compound  space group  theory  ratio of the upper to the lower edge of the first phononic band gap (r2SCAN, 1 if gapless)  E_ZPE (r2SCAN) [meV/atom]  lattice vibrational entropy (r2SCAN, T = 298 K) [J/(mol K)]
HfNiSi  Pnma  r²SCAN, harmonic  1.49  42.0  82.2
NiPt₇Si₈  Pm, no. 6  r²SCAN, harmonic  1.20  39.3  483
Lu₂Ta₃N₄  P6₃/mmc, no. 194  r²SCAN, harmonic  2.21  60.3  201.6
TaWN  P4/nmm  r²SCAN, harmonic  1.83  53.6  72.6